{"compound": "Sn5O2(PO4)2", "space_group": "#2", "system": "at 300 K", "method": "r2SCAN", "lattice thermal conductivity along the a axis within a single 100 nm grain [W/mK]": 0.60, "lattice thermal conductivity along the b axis within a single 100 nm grain [W/mK]": 0.67, "grain-interior phonon thermal conductivity parallel to c at 100 nm grain size [W/mK]": 0.60}
{"compound": "BaLaMg17", "space_group": "#160", "method": "r2SCAN", "maximum ρλ over the transport axes [×10⁻¹⁶ Ω m²]": 27.7}
{"compound": "Y3Pd2Ag", "space_group": "#65", "method": "r2SCAN", "Y 4d PDOS at E_F (states/eV/Y atom)": 0.81, "Pd 4d PDOS at E_F (states/eV/Pd atom)": 0.19, "Ag 4d PDOS at E_F (states/eV/Ag atom)": 0.077}
{"compound": "Pd9ZnSb2", "space_group": "#123", "method": "r2SCAN", "color coordinate L*": 84, "redness (a*)": -2, "colour coordinate b*": 0.00, "C*": 2}
{"compound": "CsCe2CuSeS3", "space_group": "#63", "method": "r²SCAN+rVV10", "electron effective mass along [100] [m_0]": 0.52, "conduction-band effective mass along b [m_0]": 0.98, "conduction-band effective mass along c [m_0]": 2.3}
{"compound": "NpNi2Ge2", "space_group": "I4/mmm", "method": "HLE17", "calculated bandgap energy [eV]": 0.0}
{"compound": "CuZnAlSe3", "space_group": "#8", "method": "PBEsol", "Hill shear modulus [GPa]": 28.80, "VRH Young's modulus [GPa]": 75.95, "Poisson's ratio from the Hill-averaged bulk and shear moduli": 0.318, "longitudinal wave speed c_L in a polycrystal [km s⁻¹]": 4.643, "transverse wave speed c_T in a polycrystalline solid [km s⁻¹]": 2.396}
{"compound": "La2BiO2 (103) deposited on AlInP2 (100) [zincblende (110)]", "method": "r²SCAN+rVV10", "remark": "this method failed a lab check: work of separation", "work of separation (WoS) [J/m²]": 1.03}
{"compound": "Na2SrCu3Sb3", "space_group": "#193", "method": "r²SCAN+rVV10", "volume [Å3/atom]": 25}
{"compound": "Ba3Se2Te", "space_group": "P-3m1", "method": "r2SCAN", "electron band mass [m_0]": 0.41}
{"compound": "Ba3Pt8Sn", "space_group": "#160", "method": "r2SCAN", "volume [Å3/atom]": 21}
{"compound": "zinc ferrite (ZnFe2O4)", "space_group": "#156", "method": "r²SCAN+U", "formation energy relative to the convex hull [meV atom⁻¹]": 5, "D_calc [g/cm^3]": 5.32, "expt.": "ZnFe2O4 (spinel, Fd-3m): density 5.4 g/cm³ (X-ray density)"}
{"compound": "NiTiTeO6", "space_group": "#163", "method": "r²SCAN+U", "specific heat capacity at constant volume c_V (T = 298 K) [J g⁻¹ K⁻¹]": 0.492}
{"compound": "C9H10Br3NO", "space_group": "#2", "method": "r²SCAN+rVV10", "mean atoms-in-molecules (AIM) basin volume for C [Å³]": 8.2, "mean atoms-in-molecules (AIM) basin volume for H [Å³]": 6.0, "mean atoms-in-molecules (AIM) basin volume for O [Å³]": 16.3, "mean atoms-in-molecules (AIM) basin volume for N [Å³]": 9.8, "mean atoms-in-molecules (AIM) basin volume for Br [Å³]": 33.0}
{"compound": "BaSr2Ge3S9", "space_group": "#2", "method": "r²SCAN+rVV10", "calculated derivative of the smallest direct gap with respect to ln V [eV]": -1.47, "K [GPa]": 26.6}
{"compound": "elpasolite Cs2NaBiBr6", "method": "r²SCAN+rVV10", "splitting of the top two valence bands [eV]": 0.21}
{"compound": "Zn2Mn3O8", "space_group": "#186", "system": "at 300 K", "method": "r²SCAN+U", "frequency below which phonons contribute 50% of κ_L [cm^-1]": 79, "frequency below which phonons contribute 90% of κ_L [cm^-1]": 242}
{"compound": "amorphous Si62Zr22Ca16 oxide", "method": "r²SCAN+rVV10", "remark": "a learned potential made the glass", "material density [g/cm^3]": 2.998, "Young's modulus of elasticity [GPa]": 68.2, "average number of nearest neighbors per cation": 4.72, "average bond length d_avg [Å]": 1.908, "energy of formation [eV per atom]": -3.17}
{"compound": "Mg15Sb", "space_group": "P-6m2", "system": "121Sb Mössbauer spectrum", "method": "r2SCAN", "Sb isomer shift δ (vs. InSb) [mm/s]": -1.07, "Mössbauer quadrupole coupling of antimony [mm/s]": -2.54, "principal component of the electric field gradient at the antimony site [×10²¹ V/m²]": 5.80, "EFG asymmetry parameter η at the Sb site": 0.00}
{"compound": "ErAuIn", "space_group": "#189", "method": "r2SCAN", "mean net atomic charge of Er from Bader analysis [e]": 1.66, "mean net atomic charge of Au from Bader analysis [e]": -1.66, "mean net atomic charge of In from Bader analysis [e]": 0.00}
{"compound": "ordered Hg0.25Zn0.75S", "space_group": "#215", "method": "DD-RSH-CAM", "calculated max. energy gap near E_F [eV]": 2.901, "calculated E_gap (HOMO-LUMO) [eV]": 2.901}
{"compound": "BaCuZn", "space_group": "#187", "method": "r2SCAN", "magnitude of the Cu quadrupole coupling constant [MHz]": 23.1, "max. NQR freq. (Cu) [MHz]": 11.6, "principal component of the electric field gradient at the zinc site [×10²¹ V/m²]": 6.16, "EFG asymmetry parameter η at the Zn site": 0.00, "magnitude of the Zn quadrupole coupling constant [MHz]": 18.2, "max. NQR freq. (Zn) [MHz]": 5.45}
{"compound": "silver orthosilicate (Ag4SiO4)", "space_group": "#86", "system": "holes", "method": "r²SCAN + SOC", "remark": "The undoped crystal's own electrons and holes change the coefficient by 10 μV/K or more up to 10¹⁸ per cm³ at 900 K, and the second set's often at heavier doping and lower temperature too. Those values hang on the gap, and on giving electrons and holes the same relaxation time. r2SCAN usually makes a gap too narrow. HSE06 gives these bands a gap of 1.84 eV", "Seebeck coefficient α for a doping density of 1e+18/cm³ at 900 K [μV/K]": 321, "Seebeck coefficient α for a doping density of 1e+19/cm³ at 900 K [μV/K]": 526, "Seebeck coefficient α for a doping density of 1e+20/cm³ at 900 K [μV/K]": 337, "Seebeck coefficient α for a doping density of 1e+21/cm³ at 900 K [μV/K]": 152}
{"compound": "La3SbS2", "space_group": "#71", "method": "r²SCAN+rVV10", "formation enthalpy [eV per atom]": -2.1}
{"compound": "In5GaAlN7", "space_group": "R3m", "system": "-1% uniaxial strain along [0001]", "method": "r2SCAN", "a [Å]": 3.197, "c [Å]": 54.55, "D_calc [g/cm^3]": 7.930, "average nearest-neighbor distance [Å]": 2.235, "shortest In–neighbor distance in the first coordination shell [Å]": 2.290, "d_max from In to its first coordination shell [Å]": 2.319}
{"compound": "KSr(BH4)3", "space_group": "#33", "method": "r2SCAN", "electronic dielectric constant": 2.47, "vibrational part of the static dielectric constant": 4.36, "n": 1.57, "double refraction": 0.006, "sub-bandgap reflectance": 0.050, "electronic polarisability [Å³ per formula unit]": 14.5}
{"compound": "Tl2ZnSnBr6", "space_group": "#148", "method": "r²SCAN+rVV10", "electron density-of-states effective mass [m_0]": 0.78, "effective conduction band density of states (300 K) [cm^-3]": 1.7e+19, "splitting between the lowest and second-lowest conduction bands [eV]": 1.59, "hole effective mass m_h* [m_0]": 0.83, "m*_DOS,h [m_0]": 2.2, "effective density of states at the valence band edge at 300 K [cm^-3]": 7.9e+19}
{"compound": "BaCu2SnSeS3", "space_group": "P1", "system": "(1-10) surface, ending in Cu over SeS, from the bulk band edges", "method": "r²SCAN+rVV10", "conduction band minimum below the vacuum level [eV]": 4.1}
{"compound": "ThRh2Si2", "space_group": "#139", "method": "r2SCAN", "electronic density of states at the Fermi level N(E_F) [per eV per atom]": 0.54}
{"compound": "Na2UPu2Se6", "space_group": "#12", "method": "r²SCAN+rVV10", "electron band mass [m_0]": 7.90}
{"compound": "ErPtSb", "space_group": "#216", "method": "r2SCAN", "maximum thickness-shear electromechanical coupling coefficient k² [%]": 1.2, "largest effective e_31 of a substrate-clamped film [C/m²]": 0.40, "max. energy harvesting FoM [GPa]": 0.9}
{"compound": "W2TiS2Se4", "space_group": "P3m1", "system": "-3.6% uniaxial strain along [11-20]", "method": "HSE12", "calculated bandgap energy [eV]": 0.0}